| formula | space group | case | method | remark | result |
|---|---|---|---|---|---|
| TaNiSb | P6_3/mmc, no. 194 | - | PET-OMat-S (machine-learned potential) | without LO-TO splitting | highest Γ-point phonon frequency 201 cm⁻¹ |
| BaAsF5 | P-1, no. 2 | - | r2SCAN meta-GGA | - | G 16.2 GPa; Young's modulus 41.8 GPa; Poisson's ratio ν 0.29; crystal density 4.58 g/cm^3; inverse volume compressibility 31.9 GPa; universal anisotropy index A^U 0.85 |
| chalcopyrite ZnSiAs2 | - | conduction electrons | HSE06 with spin–orbit coupling | - | peak relaxation-time-normalized power factor at 300 K 15 ×10¹⁰ W/(m K² s); peak relaxation-time-normalized power factor at 600 K 54 ×10¹⁰ W/(m K² s); peak relaxation-time-normalized power factor at 900 K 100 ×10¹⁰ W/(m K² s) |
| Ba2ScHO3 | I4mm, no. 107 | at 600 K | r2SCAN meta-GGA | - | cubic anharmonicity of the forces at classical thermal amplitudes as a percentage of the harmonic term 20; % of heat-carrying phonon scattering from 4ph processes 16; Wigner coherence term as a percentage of total κ_L 12 |
| La2Cu2GeSi | P-6m2, no. 187 | - | r2SCAN meta-GGA | - | bulk modulus K 85 GPa |
| Na2Ti3Cl8 | C2/m, no. 12 | - | r²SCAN+U | - | high-frequency edge of the phonon DOS 308 cm⁻¹; maximum longitudinal phonon frequency at the Gamma point 308 cm⁻¹; average phonon frequency 169 cm⁻¹; Debye temperature from the mean phonon frequency 324 K; widest phononic band gap 0 cm⁻¹; ZPVE 31.4 meV/atom |
| ZrTiPbN2 | Cmcm, no. 63 | - | HSE06 hybrid DFT | - | lowest optical-branch frequency at the BZ center (negative for an imaginary mode) -28.02 cm⁻¹ |
| AlNb3(PO4)6 | R3, no. 146 | - | r2SCAN meta-GGA | - | stiffness coefficient c11 200 GPa; stiffness coefficient c12 74.6 GPa; stiffness coefficient c13 72.9 GPa; stiffness coefficient c33 78.3 GPa; stiffness coefficient c44 56.7 GPa; stiffness coefficient c14 -9.3 GPa |